## rhombohedral KTl (R3m)
r2SCAN results
total spin moment: 0.13 μB per formula unit

## tetragonal MgZrN2 (I41/amd)
r2SCAN results
net moment: 0.00 μB/formula unit

## tetragonal V3O4 (I4/mmm)
r2SCAN results
remark: the magnetic order is undecided
net magnetic moment per f.u.: 0.00 μB

## triclinic ZnGa2HfS6 (P-1)
r2SCAN+rVV10 results
magnetic moment: 0.00 μB per formula unit

## L12 PtNi3
PBE results
net moment: 2.46 μB/formula unit

## tetragonal CaLaMgZn (P4mm)
r2SCAN results
magnetic moment: 0.26 μB/formula unit

## rhombohedral Rb3C6H2 (R-3m)
r2SCAN+rVV10 results
total magnetic moment per formula unit: 0.00 μB

## RaCaSiO4 (Pnma)
r2SCAN results
net moment: 0.00 μB/formula unit

## orthorhombic Na3Fe2CuAs3 (Cmme)
r2SCAN results
magnetic moment: 0.00 μB/formula unit

## rhombohedral Ru2CoNi2Al3 (R3m)
HSE06 results
remark: another spin order may be lower
total magnetic moment: 3.76 μB/formula unit

## Ba2Cu2ThS5 (C2/m)
r2SCAN+rVV10 results
net moment: 0.00 μB/formula unit

## trigonal ScGeSe (P-3m1)
r2SCAN+rVV10 results
magnetic moment: 0.00 μB/formula unit

## hexagonal KCrO2 (P63/mmc)
r2SCAN+U results
net magnetic moment per f.u.: 0.00 μB

## trigonal ScHfN (P3m1)
r2SCAN results
remark: the magnetic order is undecided
net magnetic moment: 0.3 μB/formula unit

## Cd(NH3)F2·H2O (Cm)
r2SCAN+D4 results
magnetic moment: 0.00 μB/formula unit

## BiBTeO5 (P-1)
r2SCAN results
magnetic moment: 0.00 μB per formula unit

## LiHf4Cu2Si4P2Se2Cl (I4/mmm)
r2SCAN+rVV10 results
net magnetic moment: 0.00 μB/formula unit

## tetragonal Zr2Ga (I4/mcm)
PBE results
magnetic moment per formula unit: 0.00 μB

## orthorhombic Cd3SnAsPSe2 (Pmm2)
HSEsol results
total magnetic moment: 0.00 μB/formula unit

## cubic Na3Ir4Ge4 (I-43m)
r2SCAN results
total spin moment per formula unit: 0.00 μB

## NaLaTiO4 (P4/nmm)
HSE06 results
total magnetic moment per formula unit: 0.00 μB

## orthorhombic AcHg2 (Imma)
PBEsol results
net magnetic moment: 0.00 μB per formula unit

## L21 MnRh2Ti
WC results
net moment: 4.79 μB/formula unit

## monoclinic Ga3Al5O12 (Pm)
HSE06 results
net magnetic moment: 0.00 μB/formula unit